Formula & Space group & System & Method & Remark & Result \\
\hline
silver antimonate & Fd3̄m, No. 227 & - & r²SCAN & - & bulk over shear modulus 2.00; longitudinal sound speed 6.05 km/s; transverse sound speed 3.32 km/s; mean sound speed 3.70 km/s; Debye temperature 461 K; minimum lattice thermal conductivity 1.2 W/(m K) \\
Ti2NbMo & F-43m & - & r²SCAN & - & site moments (Nb) 0.11 μB; site moments (Mo) -0.25 μB \\
V₂Se₃ & C2/m, No. 12 & - & r2SCAN+rVV10 & - & hole density of states mass 3.9 m_e; effective density of valence states at 300 K 1.9e+20 per cm³; distance to the next valence band of its spin 0.02 eV \\
RbCrF₄ & C2/c, No. 15 & - & r2SCAN+U & - & electron mass (along b) 1.0 m_e; electron mass (along c) 1.0 m_e \\
YP7 & P21/c & - & r2SCAN + SOC & The undoped crystal's own electrons and holes change the coefficient by 10 μV/K or more up to 10¹⁸ per cm³ at 600 K and up to 10¹⁹ at 900 K, and the second set's often at heavier doping and lower temperature too. Those values, of which some even have their sign reversed, hang on the gap, and on giving electrons and holes the same relaxation time. r2SCAN usually makes a gap too narrow. HSE06 gives these bands a gap of 1.14 eV & undoped Seebeck coefficient with scattering by density of states (600 K) -236 μV/K; undoped Seebeck coefficient with scattering by density of states (900 K) -234 μV/K \\
ScRhNiLi & F4̄3m, No. 216 & lattice fixed to that of ScRhNiZn & PET-OMat-S (machine-learned potential) & without LO-TO splitting & highest zone-center phonon frequency 395 cm⁻¹ \\
α-germanium(IV) nitride & - & V_Ge defect, multiplicity 6, Wyckoff letter c, fractional position 0.09, 0.83, 0.3 & r2SCAN with HSE06 band edges & further charges may be stable & zero phonon line (hole capture at charge -1) 2.65 eV; relaxation energy (hole capture at charge -1) 1.01 eV; emission peak if radiative (hole capture at charge -1) 1.63 eV; emission width at 300 K (hole capture at charge -1) 0.67 eV \\
AlBP₂ & P3m1, No. 156 & +1% [112̄0] uniaxial strain & PBEsol+D3(BJ) & - & energy relative to the unstrained cell 0.837 meV/atom; uniaxial stress, positive in tension 1.844 GPa \\
ScCu2Ga2 & Immm & - & r²SCAN & - & elastic constant (C11) 114 GPa; elastic constant (C12) 79.1 GPa; elastic constant (C13) 91.8 GPa; elastic constant (C22) 208 GPa; elastic constant (C23) 61.1 GPa; elastic constant (C33) 205 GPa \\
PbGa₂O₄ & Ama2, No. 40 & - & HSE06 & - & calculated band gap 4.78 eV \\
In₄GeS₄ & Pa3̄, No. 205 & holes & r2SCAN + SOC & - & Seebeck coefficient at 600 K (doping 1e+18 per cm³) 656 μV/K; Seebeck coefficient at 600 K (doping 1e+19 per cm³) 458 μV/K; Seebeck coefficient at 600 K (doping 1e+20 per cm³) 263 μV/K; Seebeck coefficient at 600 K (doping 1e+21 per cm³) 86 μV/K \\
RbSr(CO₃)F & P6̄m2, No. 187 & holes & HSE06 + SOC & - & Seebeck coefficient at 900 K (doping 1e+18 per cm³) 753 μV/K; Seebeck coefficient at 900 K (doping 1e+19 per cm³) 554 μV/K; Seebeck coefficient at 900 K (doping 1e+20 per cm³) 356 μV/K; Seebeck coefficient at 900 K (doping 1e+21 per cm³) 158 μV/K \\
Ca3LaCr2Ti2O12 & P1 & - & r2SCAN+U & - & shear modulus 107 GPa; Young's modulus 269 GPa \\
Cu₂BeGeS₄ & I4̄, No. 82 & - & HSE06 & - & calculated least direct gap 2.33 eV; calculated band gap with spin-orbit coupling 2.19 eV \\
orthorhombic PdS₂(001)/cubic Si(100) interface & - & - & r2SCAN+rVV10 & - & work of separation 0.869 J/m²; shortest distance across 2.47 Å; interface dipole -0.168 eV \\
ZrSb4O12 & I4/mmm & - & r²SCAN & - & electron density of states mass 0.41 m_e; effective density of conduction states at 300 K 6.6e+18 per cm³; distance to the next conduction band 0.67 eV; hole mass 5.2 m_e; hole density of states mass 10 m_e; effective density of valence states at 300 K 8.3e+20 per cm³ \\